Formula & Space group & Method & Total spin moment [μB per formula unit] \\
\hline
HfSeS & P3m1 & r2SCAN+rVV10 & 0.00 \\